DFT results

Crystal  Space group  Functional  Wavelength (dip in reflectance) [nm]  Reflectance (dip in reflectance) [%]
CaIr6Si4  P-6m2, hexagonal  r2SCAN meta-GGA  700  48
CrFe2GaC  P4/mmm, tetragonal  r2SCAN meta-GGA  390  40
YAu4Ga2Al  R-3m  r2SCAN meta-GGA  430  59
Sc5MgPt4  P4/mmm, tetragonal  r2SCAN meta-GGA  390  24
Fe2VSn  Fm-3m, cubic  r2SCAN meta-GGA  700  52
LaPdAuGa2  P4/nmm, tetragonal  r2SCAN meta-GGA  400  37
YZrBi  P4/nmm, tetragonal  r2SCAN+rVV10  610  38
Ba3Zn8  Immm, orthorhombic  r2SCAN meta-GGA  410  42